Compound & Symmetry & Functional & Volume of the conventional unit cell (Z = 4) [Å³] \\
\hline
UMnCsTe3 & Cmcm & r²SCAN+rVV10 & 887.8 \\